crystal, symmetry, case, functional, remark, result, experiment
ZrOS(110) with a ZrRu(110) overlayer, -, -, r2SCAN+rVV10 with HSE06 band edges, this method failed a lab check: a barrier's change between two metals on one substrate, Schottky barrier height for electrons 0.56 eV; Schottky barrier height for holes 2.92 eV, -
ZnTe, P6422, -3% biaxial strain in the (10-10) plane, GGA-PBEsol, -, conduction-band effective mass 0.05 m0, unstrained ZnTe (F-43m): electron mass = 0.12 m_e (weighted average over directions)